Calculated properties

PuCl2 (space group P-3m1, trigonal) / r²SCAN+rVV10 / distance to the convex hull 110 meV/atom / crystal binding energy relative to isolated atoms 4.34 eV/atom / DOS at EF 0.30 per eV per atom / unenhanced Sommerfeld coefficient γ 2.10 mJ/(mol K²) / volumetric mass density 6.63 g/cm3 / ΔEf with SOC -2.176 eV/atom
NiAlP (space group F-43m) / DFT (r2SCAN) / distance to the convex hull 95 meV/atom / crystal binding energy relative to isolated atoms 4.44 eV/atom / DOS at EF 0.16 per eV per atom / unenhanced Sommerfeld coefficient γ 1.11 mJ/(mol K²) / volumetric mass density 4.84 g/cm3
PtNi4In (space group P-6m2, hexagonal) / PBEsol+DMFT / electronic specific heat coefficient Cel/T 36.534 mJ/(mol K²)
Mo2NiGa (space group F-43m), on the lattice of Fe2NiGa / PBEsol+DMFT / electronic specific heat coefficient Cel/T 11.700 mJ/(mol K²)
ScPd2In4 (space group P4/mmm, tetragonal), element: Pd, at: M / r²SCAN, harmonic / band-edge frequency ratio f_upper/f_lower of the first phononic bandgap calculated with r2SCAN (1 if no gap exists) 1.04 / vibrational zero-point energy at the r²SCAN level 22.7 meV/atom / r²SCAN-calculated S_vib at 298 K 290.5 J/(mol K) / softest M-point phonon frequency from the r2SCAN meta-GGA (imaginary given as negative) 37 cm-1 / centroid of the Pd-projected phonon DOS calculated with r2SCAN 103 cm-1 / r²SCAN average force constant of palladium 80 N/m
CaRh2Sn2 (space group P4/nmm, tetragonal) / DFT (r2SCAN) / distance to the convex hull 0.0 meV/atom / crystal binding energy relative to isolated atoms 4.56 eV/atom / DOS at EF 0.48 per eV per atom / unenhanced Sommerfeld coefficient γ 5.65 mJ/(mol K²) / volumetric mass density 7.54 g/cm3 / ΔEf with SOC -0.655 eV/atom
TiNiCu2, (001) film, about 10 Å thick ({001} on the underlying tetragonal axes), with Al for the outermost Cu / PBEsol+DMFT / electronic specific heat coefficient Cel/T 5.956 mJ/(mol K²)
NbC (space group Immm, orthorhombic) / PBEsol+DMFT / electronic specific heat coefficient Cel/T 1.810 mJ/(mol K²) [lab value: NbC (Fm-3m): Sommerfeld coefficient = 2.6 mJ/(mol K²) (low-temperature specific heat)]
BaMnCoP2, film with its surfaces parallel to the (100) planes, roughly 8 Å in thickness, outermost Mn sites occupied by Cu / PBEsol+DMFT / electronic specific heat coefficient Cel/T 13.390 mJ/(mol K²)
ZrMnGe (space group Pnma, orthorhombic) / DFT (r2SCAN) / distance to the convex hull 6 meV/atom / crystal binding energy relative to isolated atoms 4.97 eV/atom / DOS at EF 0.26 per eV per atom / unenhanced Sommerfeld coefficient γ 1.83 mJ/(mol K²) / volumetric mass density 7.10 g/cm3
MnIr2Ga4 (space group R-3m) / DFT (r2SCAN) / distance to the convex hull 0.0 meV/atom / crystal binding energy relative to isolated atoms 4.62 eV/atom / DOS at EF 0.25 per eV per atom / unenhanced Sommerfeld coefficient γ 4.13 mJ/(mol K²) / volumetric mass density 11.25 g/cm3 / ΔEf with SOC -0.485 eV/atom
Li4MgRh3O8 (space group R-3m, rhombohedral) / DFT (r2SCAN) / distance to the convex hull 0.0 meV/atom / crystal binding energy relative to isolated atoms 4.63 eV/atom / DOS at EF 0.07 per eV per atom / unenhanced Sommerfeld coefficient γ 2.7 mJ/(mol K²) / volumetric mass density 5.49 g/cm3